Within r²SCAN, Sc6CuAuIn4 (I4/mmm) is found to have a volume of the unit cell (24 atoms) of 504.4 Å³.
monoclinic Nb₂AsP (Pc) was studied in GGA-PBE, where its conventional cell volume equals 134.6 Å³ and its number of formula units Z equals 2.
Within r²SCAN, CaZnPb (P63mc) is found to have a unit cell volume of 148.8 Å³, a number of formula units Z of 2 and a volume per atom of 24.79 Å³.
Within GGA-PBEsol, tetragonal GaCu₂Mn (P4/mmm) is found to have a conventional cell volume (4 atoms) of 48.80 Å³ and a volume per atom of 12.20 Å³.
Within r2SCAN+rVV10, rhombohedral ScTl₂LiCl₆ (R-3) is found to have a unit cell volume (hexagonal axes) of 733.5 Å³ and a number of formula units Z of 3.
orthorhombic Fe₉Si (Cmmm) was studied in GGA-PBE, where its volume of the unit cell equals 225.2 Å³ and its number of formula units Z equals 2.
Within SevenNet-0 (machine-learned potential), WRu2Pt (P4/mmm) is found to have a volume of the unit cell of 59.04 Å³ and a number of atoms in the cell of 4.
tetragonal Rh₂CaMgGe₂ (P4mm) was studied in LDA, where its unit cell volume (6 atoms) equals 107.8 Å³.
tetragonal GaCuSe₂ (I-42m) was studied in WC, where its unit-cell volume equals 365.6 Å³ and its number of atoms in the cell equals 16.
Within GGA-PBEsol, AuNiIn (P63/mmc) is found to have a volume of the unit cell of 94.58 Å³ and a number of formula units Z of 2.
Within GGA-PBEsol, SrCaTi2O6 (I-42m) is found to have a volume of the conventional unit cell of 228.0 Å³ and a number of formula units Z of 2.
Within r2SCAN+rVV10, orthorhombic Bi₂TaTi (Cmce) is found to have a cell volume of 1597 Å³ and a number of formula units Z of 16.
monoclinic In₂ZnCl₄ (C2/m) was studied in rVV10, where its unit cell volume (Z = 2) equals 364.5 Å³ and its volume per atom equals 26.03 Å³.
orthorhombic GeAs₂S₂Te₂ (Imm2) was studied in PET-OMat-S (machine-learned potential), where its cell volume equals 357.7 Å³, its number of formula units Z equals 2 and its volume per atom equals 25.55 Å³.
Within r2SCAN+rVV10, AgPS3 (P42/mnm) is found to have a cell volume V of 466.0 Å³ and a number of atoms in the cell of 20.
Within LDA, W4MoN5 (P-6m2) is found to have a unit cell volume of 99.17 Å³ and a number of atoms in the cell of 10.